Calculated properties

r2SCAN+U gives manganese(II) metasilicate clinopyroxene a cell volume V of 460.4 Å³ and a number of formula units Z of 8.
DFT-PBE gives FeNi3 (space group Pmmm) a cell volume V (Z = 1) of 44.39 Å³.
DFT (LDA) predicts that ZnCr₄Mo (space group #216) has a cell volume V of 288.4 Å³ and a number of atoms in the cell of 24.
DFT-r2SCAN gives trilead tetraoxide (space group #55) a cell volume V of 238.6 Å³, a number of formula units Z of 2 and a volume per atom of 17.04 Å³.
DFT-r2SCAN predicts that TaLi₆KO₆ (space group #166) has a cell volume V (hexagonal axes) of 417.5 Å³, a number of formula units Z of 3 and a volume per atom of 9.940 Å³.
DFT-r2SCAN gives K2PdC2 (space group P-3m1) a cell volume V (Z = 1) of 119.1 Å³.
DFT-HSE06 predicts that orthorhombic aluminium tungstate has a cell volume V (Z = 4) of 1059 Å³.
PET-OMat-S (machine-learned potential) gives hcp indium metal a cell volume V of 55.56 Å³, a number of atoms in the cell of 2 and a volume per atom of 27.78 Å³.